DFT results

Q: What does r²SCAN give for SrMnOSe [#11]?
A: The r.m.s. amplitude of vibration of strontium parallel to the a axis at 298 K is 0.112 Å, the Sr rms displacement from equilibrium along b, ⟨u_b²⟩^(1/2), at 298 K is 0.098 Å, the u_rms of Sr along c at 298 K is 0.110 Å, the r.m.s. amplitude of vibration of manganese parallel to the a axis at 298 K is 0.116 Å, the Mn rms displacement from equilibrium along b, ⟨u_b²⟩^(1/2), at 298 K is 0.119 Å and the u_rms of Mn along c at 298 K is 0.110 Å.

Q: What does r2SCAN+U give for K3CuPd2F9 [#12]?
A: The 3p-projected electron count per K site in the occupied bands is 6.0, the K 3p-band center vs. VBM (occupied states) is -12.37 eV, the 3d-projected electron count per Cu site in the occupied bands is 9.1, the Cu 3d-band center vs. VBM (occupied states) is -3.83 eV, the 4d-projected electron count per Pd site in the occupied bands is 8.3 and the Pd 4d-band center vs. VBM (occupied states) is -2.07 eV.